Computed values

Ag8F48Ta7Te [Amm2] | DFT-r2SCAN | ρ_calc 5.57 g/cm³ | decomposition energy ΔEd (compound minus competing phases) 15 meV/atom | atomisation energy per atom 4.72 eV/atom
amorphous SiO2–BaO (71 mol% SiO2, 29 mol% BaO) | r2SCAN+rVV10 (remark: a learned potential made the glass) | volumetric mass density 3.463 g/cm³ | elastic modulus (E) 54.305 GPa | mean cation coordination number 4.968 | average bond length d_avg 2.138 Å | ΔE_form -3.102 eV/atom
Pd4Sb [I4/m] | DFT-r2SCAN | ρ_calc 11.4 g/cm³
amorphous Fe59Cr25B11Si5 | DFT-r2SCAN (remark: a learned potential made the glass) | volumetric mass density 6.969 g/cm³ | CN_avg 12.305 | average bond length d_avg 2.549 Å | ΔE_form 0.165 eV/atom
CrTi8 [I4/mmm] | DFT-PBEsol | ρ_calc 5.037 g/cm³ | average nearest-neighbor distance 2.654 Å | lattice parameter a 9.647 Å | c-axis lattice parameter 3.081 Å | mean radius of the first coordination shell around the titanium site 2.868 Å
Ba2Cr5S10 [P-1] | DFT-r2SCAN | ρ_calc 4.13 g/cm³
CoNiO4Y [P2_1/m] | r2SCAN+U | ρ_calc 5.75 g/cm³
Mg2PbTe5Zn2 [I-4m2] | DFT-HSE06 | ρ_calc 4.980 g/cm³ | average nearest-neighbor distance 2.765 Å | lattice parameter a 4.514 Å | c-axis lattice parameter 33.53 Å | mean Pb-site bond distance (CN = 4) 3.130 Å